Computed values

formula; space group; theory; result
Li4GeS4 (lithium orthothiogermanate); Pnma; DFT-r2SCAN; "volume of the unit cell (36 atoms) 674.3 Å³; volume per atom 18.73 Å³"
FeMnSr3O7; I4mm; SevenNet-l3i5 (machine-learned potential); "volume of the unit cell 308.6 Å³; number of atoms in the cell 24"